r²SCAN predicts that CaAl2O4 in P63 (at 300 K) has an ω at 50% κph accumulation of 71 cm^-1 and an ω at 90% κph accumulation of 280 cm^-1.
r²SCAN predicts that Tm2OS2 in P21/c (T = 300 K) has an ω at 50% κph accumulation of 43 cm^-1 and an ω at 90% κph accumulation of 127 cm^-1.
r²SCAN predicts that ordered Na0.5Li0.5NbO2 in P-3m1 (T = 600 K) has an ω at 50% κph accumulation of 169 cm^-1 and an ω at 90% κph accumulation of 297 cm^-1.
r2SCAN+rVV10 gives Sr3In2As4 in C2/c (T = 600 K) an ω at 50% κph accumulation of 32 cm^-1 and an ω at 90% κph accumulation of 119 cm^-1.
r²SCAN predicts that magnesium tetraphosphide in P21/c (T = 300 K) has an ω at 50% κph accumulation of 72 cm^-1 and an ω at 90% κph accumulation of 209 cm^-1.
r2SCAN+rVV10 predicts that ZrP2Se6 in R3 (at 300 K) has an ω at 50% κph accumulation of 31 cm^-1 and an ω at 90% κph accumulation of 82 cm^-1.
r²SCAN gives BaGa4Sb2O12 in I4/m (T = 300 K) an ω at 50% κph accumulation of 59 cm^-1 and an ω at 90% κph accumulation of 209 cm^-1.
r²SCAN predicts that gallium(II) oxide in Imm2 (T = 300 K) has an ω at 50% κph accumulation of 74 cm^-1 and an ω at 90% κph accumulation of 167 cm^-1.
r²SCAN predicts that holmium oxysulfate in C2/c (T = 600 K) has an ω at 50% κph accumulation of 78 cm^-1 and an ω at 90% κph accumulation of 489 cm^-1.
r²SCAN gives Zn3MnSe4 in P-43m (at 300 K) an ω at 50% κph accumulation of 28 cm^-1 and an ω at 90% κph accumulation of 59 cm^-1.
r2SCAN+U gives Bi2NiAlO6 in R3 (T = 600 K) an ω at 50% κph accumulation of 48 cm^-1 and an ω at 90% κph accumulation of 179 cm^-1.
r2SCAN+rVV10 predicts that AgCuCdSiTe4 in I-4 (T = 300 K) has an ω at 50% κph accumulation of 20 cm^-1 and an ω at 90% κph accumulation of 77 cm^-1.
r²SCAN predicts that Cu2MnGaSe4 in I-42m (T = 300 K) has an ω at 50% κph accumulation of 33 cm^-1 and an ω at 90% κph accumulation of 82 cm^-1.
r²SCAN predicts that RbLu(SO4)2 in P2/c (at 300 K) has an ω at 50% κph accumulation of 46 cm^-1 and an ω at 90% κph accumulation of 157 cm^-1.
r²SCAN gives InAl11O17 in P63/mmc (T = 300 K) an ω at 50% κph accumulation of 144 cm^-1 and an ω at 90% κph accumulation of 326 cm^-1.
r2SCAN+rVV10 gives copper(II) diselenite in C2/c (T = 300 K) an ω at 50% κph accumulation of 46 cm^-1 and an ω at 90% κph accumulation of 277 cm^-1.
r2SCAN+rVV10 predicts that HgAl2Te4 in I-4 (at 600 K) has an ω at 50% κph accumulation of 21 cm^-1 and an ω at 90% κph accumulation of 67 cm^-1.
r2SCAN+rVV10 predicts that Ba2MgSbAs in Cmc21 (T = 600 K) has an ω at 50% κph accumulation of 28 cm^-1 and an ω at 90% κph accumulation of 75 cm^-1.
r²SCAN gives GaSnO(BO3) in Pnma (T = 600 K) an ω at 50% κph accumulation of 54 cm^-1 and an ω at 90% κph accumulation of 208 cm^-1.
r²SCAN gives HfH2S in R3m (T = 300 K) an ω at 50% κph accumulation of 84 cm^-1 and an ω at 90% κph accumulation of 140 cm^-1.
r²SCAN predicts that Na2LiIrO4 in P2/m (T = 600 K) has an ω at 50% κph accumulation of 101 cm^-1 and an ω at 90% κph accumulation of 479 cm^-1.
r²SCAN predicts that RuP3O9 in P-1 (T = 300 K) has an ω at 50% κph accumulation of 57 cm^-1 and an ω at 90% κph accumulation of 207 cm^-1.
r2SCAN+rVV10 predicts that tungsten sulfide selenide in P-6m2 (T = 600 K) has an ω at 50% κph accumulation of 94 cm^-1 and an ω at 90% κph accumulation of 134 cm^-1.
r²SCAN predicts that CaMg2As2 in P-3m1 (T = 300 K) has an ω at 50% κph accumulation of 81 cm^-1 and an ω at 90% κph accumulation of 140 cm^-1.